Simulation summary

Crystal & Symmetry & Case & Method & Result \\
\hline
CaTe$_{2}$O$_{5}$ & P2$_{1}$/c, No. 14 & nickel substituting for tellurium, Wyck. 4e, frac. coords [0.35, 0.14, 0.49] & r2SCAN with HSE06 band edges & (+/2+) level relative to the valence band maximum 0.79 eV; (+/2+) level's depth below the conduction band minimum 3.92 eV; (−/+) level relative to the valence band maximum 1.48 eV; (−/+) level's depth below the conduction band minimum 3.24 eV; (2−/−) level relative to the valence band maximum 2.37 eV; (2−/−) level's depth below the conduction band minimum 2.35 eV \\
LaAsO4 & I41/a & at 1.5 GPa & r2SCAN & softest optical mode frequency at q = 0 (negative if unstable) 112.8 cm-1; relative permittivity ε$_{r}$ (electronic contribution, averaged over directions) 3.735; n$_{∞}$ (orientational average) 1.933; double refraction (n$_{e}$ − n$_{o}$) -0.014 \\